Computed values

SevenNet-0 (machine-learned potential) run on Ba2O2S2Sn (P2_1/m, monoclinic) finished: ΔEf = -1.86 eV atom⁻¹
r²SCAN run on LaPd5Sc4 (P4/mmm, tetragonal) finished: free-carrier plasma frequency = 4.76 eV, RMS Fermi velocity = 5.57 ×10⁵ m/s, electrical resistivity times electron MFP = 12.5 ×10⁻¹⁶ Ω m², minimum plasma frequency = 2.44 eV, Drude plasma energy (maximum over directions) = 5.57 eV, ρλ product along the best axis = 9.30 ×10⁻¹⁶ Ω m²
r²SCAN run on Al2FeRh (P4/mmm, tetragonal) finished: ΔEf = -0.67 eV atom⁻¹
r²SCAN run on Al3Ca3Ge2Pt (P-62m, hexagonal) finished: imaginary part of the dielectric constant due to interband transitions at 0.5 eV = 9.7, imaginary part of the dielectric constant due to interband transitions at 0.75 eV = 7.3, imaginary part of the dielectric constant due to interband transitions at 1 eV = 7.7, imaginary part of the dielectric constant due to interband transitions at 1.25 eV = 16, imaginary part of the dielectric constant due to interband transitions at 1.5 eV = 27, imaginary part of the dielectric constant due to interband transitions at 2 eV = 19